{"compound": "Sn2Se3S", "space_group": "P-1", "system": "electrons as charge carriers", "method": "r2SCAN+SOC", "remark": "The undoped crystal's own electrons and holes change the coefficient by 10 μV/K or more up to 10¹⁸ per cm³ at 600 K and up to 10¹⁹ at 900 K, and the second set's often at heavier doping and lower temperature too. Those values hang on the gap, and on giving electrons and holes the same relaxation time. r2SCAN usually makes a gap too narrow. HSE06 gives these bands a gap of 1.06 eV", "300 K Seebeck coefficient when doped to 1e+18 carriers per cubic centimeter [μV/K]": -467, "300 K Seebeck coefficient when doped to 1e+19 carriers per cubic centimeter [μV/K]": -273, "300 K Seebeck coefficient when doped to 1e+20 carriers per cubic centimeter [μV/K]": -107, "300 K Seebeck coefficient when doped to 1e+21 carriers per cubic centimeter [μV/K]": -22}
{"compound": "Ti2V2Co", "space_group": "I4/mmm", "method": "DFT-r2SCAN", "DOS at the Fermi level [per eV per atom]": 1.08}
{"compound": "Cu3GeSe4", "space_group": "I-42m", "method": "r2SCAN+rVV10", "Wulff shape elongation": 1.01, "Wulff shape flatness": 1, "⟨γ⟩_Wulff [J m-2]": 0.644, "formation energy ΔEf for a 5 nm crystallite [eV/atom]": -0.195, "sphericity Ψ of the equilibrium particle shape": 0.96}
{"compound": "TaRu5", "space_group": "P-62m", "method": "rev-vdW-DF2", "remark": "doubtful: it includes the strain energy of another functional's geometry", "heat of formation [eV/atom]": -0.11}
{"compound": "CuRu2(P2O7)2", "space_group": "P-1", "system": "evaluated at temperature T = 600 K", "method": "DFT-r2SCAN", "lattice thermal conductivity along the a axis [W/(m·K)]": 2.4, "lattice thermal conductivity κl in the b direction [W/(m·K)]": 2.4, "lattice thermal conductivity along the c axis [W/(m·K)]": 1.8}
{"compound": "GaB3Sb2As2", "space_group": "Cm", "system": "uniaxial strain ∥ [010]: +1%", "method": "DFT-PBEsol", "remark": "without LO-TO splitting", "highest-frequency Γ mode without LO–TO splitting [1/cm]": 626}
{"compound": "CaIn2O4 (calcium indate)", "space_group": "Pnma", "system": "electrons as charge carriers", "method": "HSE06+SOC", "maximum PF/τ at 300 K [×10¹⁰ W/(m K² s)]": 2.2, "maximum PF/τ at 600 K [×10¹⁰ W/(m K² s)]": 6.1, "maximum PF/τ at 900 K [×10¹⁰ W/(m K² s)]": 11}
{"compound": "D019 Fe3Ge", "space_group": "P6_3/mmc", "method": "DFT-r2SCAN", "11 component of the elastic stiffness tensor in Voigt notation [GPa]": 233, "12 component of the elastic stiffness tensor in Voigt notation [GPa]": 100, "13 component of the elastic stiffness tensor in Voigt notation [GPa]": 78.3, "33 component of the elastic stiffness tensor in Voigt notation [GPa]": 287, "44 component of the elastic stiffness tensor in Voigt notation [GPa]": 34.6}
{"compound": "CuGa3As2Te2", "space_group": "P-4m2", "method": "HSE06+SOC", "intrinsic Seebeck coefficient at 600 K [μV/K]": -398, "intrinsic Seebeck coefficient at 900 K [μV/K]": -298}
{"compound": "BaRh2In2", "space_group": "C2/m", "method": "DFT-r2SCAN", "volume-normalised absorption cross-section of a small spherical particle in water over 400–700 nm [μm²/μm³]": 19, "volume-normalised absorption cross-section of a small spherical particle in water over 700–1350 nm [μm²/μm³]": 5.6}
{"compound": "Ba3W2O9(10-14) slab", "space_group": "R-3c", "method": "DFT-r2SCAN", "γ_surf [J m-2]": 0.61}
{"compound": "amorphous lanthanum hafnium oxide (La0.52Hf0.48O1.74)", "method": "r2SCAN with HSE06's shift", "remark": "a learned potential made the glass", "computed band gap energy by the Tauc method [eV]": 5.391, "n (λ = 633 nm)": 2.053}
{"compound": "Ti4SiN2(100) slab", "space_group": "Cmcm", "system": "Ti4SiN2 termination above Ti4SiN2", "method": "DFT-r2SCAN", "vacuum work function [eV]": 3.39}
{"compound": "RbSbSeO6", "space_group": "P312", "method": "DFT-r2SCAN", "magnitude of the Sb quadrupole coupling constant [MHz]": 82.5, "frequency of the uppermost Sb NQR line [MHz]": 24.7, "EFG tensor eigenvalue Vzz for Se [×10²¹ V/m²]": 1.21, "asymmetry parameter η of the Se EFG tensor": 0.00, "EFG tensor eigenvalue Vzz for O [×10²¹ V/m²]": 14.4, "asymmetry parameter η of the O EFG tensor": 0.74}
{"compound": "Ruddlesden–Popper Sr3Ti2O7", "method": "DFT-HSE06", "computed band gap [eV]": 3.44, "experiment": "band gap = 3.2 eV (layered perovskite)"}
{"compound": "PrIrP", "space_group": "I4_1md", "method": "DFT-r2SCAN", "average atomic basin volume of praseodymium from Bader analysis [Å3]": 18.9, "average atomic basin volume of iridium from Bader analysis [Å3]": 22.9, "average atomic basin volume of phosphorus from Bader analysis [Å3]": 18.8}
{"compound": "NaV(NH3)O3", "space_group": "P6_3", "method": "DFT-r2SCAN", "atomic volume [Å^3/atom]": 10.6}
{"compound": "Ba2Pt3Zn", "space_group": "Pmm2", "method": "DFT-r2SCAN", "EFG tensor eigenvalue Vzz for Zn [×10²¹ V/m²]": 10.3, "asymmetry parameter η of the Zn EFG tensor": 0.00, "magnitude of the Zn quadrupole coupling constant [MHz]": 30.4, "frequency of the uppermost Zn NQR line [MHz]": 9.12}
{"compound": "Sr6CuRu2O12", "space_group": "C2/m", "method": "DFT-r2SCAN", "distance to the convex hull [meV per atom]": 0.0, "E_coh [eV/atom]": 5.25, "density [g/cm³]": 5.64}
{"compound": "NbRuPd", "space_group": "C2/m", "method": "DFT-r2SCAN", "EFG tensor eigenvalue Vzz for Nb [×10²¹ V/m²]": 4.00, "asymmetry parameter η of the Nb EFG tensor": 0.24, "magnitude of the Nb quadrupole coupling constant [MHz]": 30.9, "frequency of the uppermost Nb NQR line [MHz]": 5.13, "EFG tensor eigenvalue Vzz for Ru [×10²¹ V/m²]": 8.89, "asymmetry parameter η of the Ru EFG tensor": 0.05}
{"compound": "Si(111)/TiSi(001) heterointerface with Al atoms occupying Si sites", "system": "1.95 x 10^14 cm^-2", "method": "DFT-r2SCAN", "remark": "a nearly equal site gives another shift; the contact is strongly strained; an idealized interface; this method failed its lab check", "interface segregation energy E_seg with respect to bulk Si [eV]": -0.94, "impurity segregation energy (interface minus bulk TiSi) [eV]": -0.54, "impurity energy in bulk TiSi relative to bulk silicon [eV]": -0.39}
{"compound": "Cs4U3PuS8", "space_group": "R-3m", "method": "r2SCAN+rVV10", "plasma energy ħω_p [eV]": 0.63, "RMS Fermi velocity [×10⁵ m/s]": 2.02, "ρ0λ product [×10⁻¹⁶ Ω m²]": 288, "min. plasma freq. [eV]": 0.50, "plasma frequency along the direction where it is highest [eV]": 0.68, "product of resistivity and electron mean free path along the most favourable axis [×10⁻¹⁶ Ω m²]": 238}
{"compound": "GdSn2(131) slab", "space_group": "Cmcm", "method": "DFT-r2SCAN", "remark": "on (131), N next to Gd, H to Gd and Sn", "activation barrier Ea for NH3(ads) dissociation calculated with the r2SCAN functional [eV]": 1.12, "r2SCAN activation energy for NH3 dissociation from the gas phase [eV]": 0.03, "dissociative chemisorption energy of NH3 with fragments on neighbouring sites at the r²SCAN level [eV]": -0.84, "r2SCAN TS energy for NH3 dissociation relative to the gas-phase molecule and clean surface [eV]": 0.034}
{"compound": "CaMn2O4", "space_group": "Pbcm", "method": "HSEsol", "computed band gap [eV]": 3.76}
{"compound": "defect chalcopyrite zinc gallium selenide", "system": "zinc-site manganese, under the most favorable growth conditions for the defect", "method": "r2SCAN with HSE06 band edges", "remark": "further charges may be stable", "defect formation energy at the valence band maximum (q = -1) [eV]": 2.80}
{"compound": "RbPdAlF6", "space_group": "Pnma", "system": "evaluated at temperature T = 300 K", "method": "DFT-r2SCAN", "50% thermal conductivity accumulation frequency [1/cm]": 171, "90% thermal conductivity accumulation frequency [1/cm]": 557}
{"compound": "Rh8SnGe2", "space_group": "Immm", "method": "DFT-r2SCAN", "plasma energy ħω_p [eV]": 3.46, "RMS Fermi velocity [×10⁵ m/s]": 2.78, "ρ0λ product [×10⁻¹⁶ Ω m²]": 12.2, "min. plasma freq. [eV]": 3.29, "plasma frequency along the direction where it is highest [eV]": 3.61, "product of resistivity and electron mean free path along the most favourable axis [×10⁻¹⁶ Ω m²]": 11.2}
{"compound": "Ba6PdAu", "space_group": "P-31c", "method": "DFT-r2SCAN", "total spin moment (SOC included) [μB per formula unit]": 0.31}
{"compound": "Mg5In", "space_group": "P-62m", "method": "DFT-r2SCAN", "ρλ figure of merit along the worst transport axis [×10⁻¹⁶ Ω m²]": 10.5}
{"compound": "NiSi2(111) (Fm-3m)/HfH2(101) (I4/mmm)", "method": "r2SCAN+rVV10", "work of separation per unit area [J m-2]": 2.10, "shortest film–substrate distance [Å]": 2.55, "contact potential [eV]": 0.941}
{"compound": "famatinite InGa3As4(102) slab", "method": "DFT-r2SCAN", "γ_surf [J m-2]": 0.66}
{"compound": "wurtzite indium bismuthide", "method": "r2SCAN+D3(BJ)", "density of states N(E) averaged over approximately EF ± 0.2 eV [states/eV per atom]": 0.041, "energy relative to the P4/nmm phase [meV per atom]": -16.35}